r²SCAN run on MnTaHf (space group I4mm) finished: interband ε2 (3 eV) = 25, interband ε2 (5 eV) = 10
r²SCAN run on Hf2Cd (space group I4/mmm) finished: interband ε2 (3 eV) = 19, interband ε2 (5 eV) = 7.3
r²SCAN run on Cu2SBr2 (space group C2/m) finished: interband ε2 (0.5 eV) = 18, interband ε2 (0.75 eV) = 15, interband ε2 (1 eV) = 7.8, interband ε2 (1.25 eV) = 5.3, interband ε2 (1.5 eV) = 1.5, interband ε2 (2 eV) = 1.4
r²SCAN run on Y4Sc3S8 (space group C2/m) finished: interband ε2 (0.5 eV) = 13, interband ε2 (0.75 eV) = 8.3, interband ε2 (1 eV) = 4.0, interband ε2 (1.25 eV) = 2.4, interband ε2 (1.5 eV) = 1.6, interband ε2 (2 eV) = 1.2
r²SCAN run on AlNb4C3 MAX phase finished: interband ε2 (3 eV) = 21, interband ε2 (5 eV) = 11
r²SCAN run on Zn6Pd5 (space group Immm) finished: interband ε2 (0.5 eV) = 79, interband ε2 (0.75 eV) = 56, interband ε2 (1 eV) = 30, interband ε2 (1.25 eV) = 22, interband ε2 (1.5 eV) = 17, interband ε2 (2 eV) = 10
r²SCAN run on Fr2KZnF6 (space group Fm-3m) finished: interband ε2 (3 eV) = 0.00, interband ε2 (5 eV) = 0.00
r²SCAN run on In3Pt2Sr3 (space group C2/m) finished: interband ε2 (3 eV) = 5.9, interband ε2 (5 eV) = 4.6
r²SCAN run on Rh7Sc4Ge6 (space group Im-3m) finished: interband ε2 (0.5 eV) = 23, interband ε2 (0.75 eV) = 14, interband ε2 (1 eV) = 19, interband ε2 (1.25 eV) = 17, interband ε2 (1.5 eV) = 23, interband ε2 (2 eV) = 26
r²SCAN run on NiZr3S (space group Pnma) finished: interband ε2 (0.5 eV) = 55, interband ε2 (0.75 eV) = 55, interband ε2 (1 eV) = 42, interband ε2 (1.25 eV) = 28, interband ε2 (1.5 eV) = 28, interband ε2 (2 eV) = 20
r²SCAN run on HfRh2Ag (space group P4/mmm) finished: interband ε2 (3 eV) = 25, interband ε2 (5 eV) = 10
r²SCAN run on Sn2PdCa (space group P2_1/m) finished: interband ε2 (0.5 eV) = 32, interband ε2 (0.75 eV) = 28, interband ε2 (1 eV) = 19, interband ε2 (1.25 eV) = 15, interband ε2 (1.5 eV) = 14, interband ε2 (2 eV) = 13
r²SCAN run on Ga4Ir2Co (space group R-3m) finished: interband ε2 (0.5 eV) = 45, interband ε2 (0.75 eV) = 48, interband ε2 (1 eV) = 47, interband ε2 (1.25 eV) = 36, interband ε2 (1.5 eV) = 21, interband ε2 (2 eV) = 14
r²SCAN run on Pt2PdMg3Sc3 (space group P-62m) finished: interband ε2 (0.5 eV) = 108, interband ε2 (0.75 eV) = 60, interband ε2 (1 eV) = 35, interband ε2 (1.25 eV) = 20, interband ε2 (1.5 eV) = 21, interband ε2 (2 eV) = 17
r²SCAN run on Sc3Ga2Al4 (space group C2/m) finished: interband ε2 (0.5 eV) = 29, interband ε2 (0.75 eV) = 27, interband ε2 (1 eV) = 29, interband ε2 (1.25 eV) = 29, interband ε2 (1.5 eV) = 28, interband ε2 (2 eV) = 20
r²SCAN run on Al4AgPd3Sr2 (space group P-4m2) finished: interband ε2 (0.5 eV) = 108, interband ε2 (0.75 eV) = 56, interband ε2 (1 eV) = 34, interband ε2 (1.25 eV) = 25, interband ε2 (1.5 eV) = 17, interband ε2 (2 eV) = 12